First-principles data

tetragonal Na8BeAl4Si7O24Cl2 [P-4] was studied in r²SCAN, where its unit cell volume (Z = 1) equals 680.3 Å³ and its volume per atom equals 14.79 Å³. orthorhombic AlB3As4 [Imm2] was studied in r2SCAN+D3(BJ), where its unit-cell volume (32 atoms) equals 502.9 Å³. orthorhombic TaVO5 [Cmcm] was studied in PET-MAD-S 1.6 (machine-learned potential), where its cell volume equals 446.9 Å³, its number of atoms in the cell equals 28 and its volume per atom equals 15.96 Å³. Within LDA, SnPbZn2SeTe3 [Pm] is found to have a volume of the unit cell (8 atoms) of 233.9 Å³ and a volume per atom of 29.23 Å³. Within MS-PBEl, tetragonal Zr3C2N [I4/mmm] is found to have a conventional cell volume (Z = 2) of 153.1 Å³. SrIn2P2 [P63/mmc] was studied in PET-OMAD-S+D3(BJ) (machine-learned potential), where its unit cell volume (10 atoms) equals 247.4 Å³ and its volume per atom equals 24.74 Å³. Within PBEsol+D3, monoclinic Al2In2SnO8 [C2/m] is found to have a unit cell volume of 330.7 Å³ and a number of atoms in the cell of 26. Within mBEEF, tetragonal GeSeS [P4/mbm] is found to have a unit cell volume (Z = 4) of 250.5 Å³ and a volume per atom of 20.87 Å³. Within r²SCAN, hexagonal SrZn3Al2 [P6/mmm] is found to have a volume of the conventional unit cell (Z = 1) of 113.8 Å³ and a volume per atom of 18.97 Å³. Within LDA, cubic Li3Ir [Fm-3m] is found to have a cell volume V of 195.7 Å³, a number of atoms in the cell of 16 and a volume per atom of 12.23 Å³. Within PET-MAD-S 1.6 (machine-learned potential), tetragonal In2GaAlS4 [I-4] is found to have a cell volume of 391.2 Å³ and a number of atoms in the cell of 16. Within LDA, Sn4Cd2Te5S [Cmmm] is found to have a volume of the conventional unit cell (24 atoms) of 675.8 Å³ and a volume per atom of 28.16 Å³. monoclinic Ca3PdZn3 [C2/m] was studied in r²SCAN, where its cell volume (Z = 4) equals 660.0 Å³. Within PBE+U, orthorhombic Cd2FeAsO6 [Cmc21] is found to have a cell volume (Z = 4) of 557.2 Å³. monoclinic CaUGe2O7 [C2] was studied in r2SCAN+U, where its unit-cell volume (22 atoms) equals 322.1 Å³. Within PBEsol, cubic ScRhNiLi [F-43m] is found to have a cell volume V of 218.8 Å³ and a number of formula units Z of 4.